Calculated properties

tetragonal N5 Ti1 Zr4 (#87), (310)-oriented surface
functional: r²SCAN
surface energy: 1.53 J/m²

LuAP (LuAlO$_3$)
functional: r²SCAN
highest phonon frequency: 758 cm-1
highest longitudinal phonon frequency at gamma: 758 cm-1
mean phonon frequency: 402 cm-1
Debye temperature of the mean phonon frequency: 771 K
widest phonon gap: 34 cm-1
zero point energy: 74.8 meV/atom

C15 CaNi$_2$ (#227), (110)-oriented surface, terminated by half a layer of Ni over CaNi
functional: r²SCAN
tensile surface stress averaged over directions: 0.8 N/m

orthorhombic F4 Pd1 (#43)
functional: HSE06
calculated band gap: 2.98 eV

hexagonal Al1 C1 La1 O1 (#186)
functional: r²SCAN
lowest optical phonon at the zone centre (negative if imaginary): 84.63 cm⁻¹
mean lattice thermal conductivity at 300 K: 7.258 W/(m K)
lattice thermal conductivity across the c axis at 300 K: 5.580 W/(m K)
mean lattice thermal conductivity at 300 K with a single isotope of each element: 7.259 W/(m K)

hexagonal Cl3 Mg1 Rb1 (#194)
functional: r²SCAN and r²SCAN+rVV10
highest polar longitudinal frequency: 355 cm-1

Nb2V4W3 (P-3m1)
functional: r²SCAN
remark: metallic, and in good metals electrons carry most of the heat
bulk over shear modulus: 5.64
longitudinal sound speed: 4.94 km/s
transverse sound speed: 1.87 km/s
mean sound speed: 2.12 km/s
Debye temperature: 256 K
minimum lattice thermal conductivity: 0.79 W/(m K)

trigonal Ba1 H1 In1 Si1 (#156)
functional: r²SCAN
mean electron effective mass: 0.32 electron masses

tetragonal F6 Fe1 Ni1 Zn1 (#102)
functional: r²SCAN+U
formation energy: -2.48 eV per atom

P-4m2 AlInP2(112) [zincblende (110)] on P21/c LaVO4(010)
functional: r²SCAN+rVV10
work of separation: 0.984 J/m²
shortest distance across: 1.83 Å
interface dipole: 0.936 eV

orthorhombic Ir5 Ta4 (#71)
functional: r²SCAN
bulk modulus: 297 GPa

trigonal Cu2 Mg1 O4 (#156)
functional: r²SCAN
magnetisation: 0.44 T
spin polarisation at Fermi level: 100 %